formula & space group & method & result \\
\hline
TlTiOSe & Pmm2 & PBEsol & unit cell volume 88.63 Å³; number of atoms in the cell 4 \\
V$_5$Ge$_3$ & I4/mcm, #140 & HSE06+D3 & unit cell volume 426.6 Å³; number of formula units Z 4; volume per atom 13.33 Å³ \\
rocksaline MgMoN$_2$ & - & r2SCANh & unit cell volume 76.52 Å³; number of formula units Z 2 \\
Sr$_3$ZrOsO$_7$ & I4mm, #107 & SevenNet-0 (machine-learned potential) & unit cell volume (24 atoms) 352.4 Å³ \\
Mg$_6$Ag$_2$Pd & P$\bar{3}$m1, #164 & MACE-MPA-0 (machine-learned potential) & unit cell volume (9 atoms) 172.4 Å³; volume per atom 19.16 Å³ \\
In$_2$Ga$_3$P$_4$As & Imm2, #44 & PET-OMat-S+D3(BJ) (machine-learned potential) & unit cell volume 455.9 Å³; number of formula units Z 2 \\
In$_2$SnPb & I$\bar{4}$m2, #119 & HSE06 & unit cell volume (8 atoms) 224.2 Å³ \\
K$_2$EuSiSe$_5$ & P2$_1$/c, #14 & PBE & unit cell volume (Z = 4) 1059 Å³ \\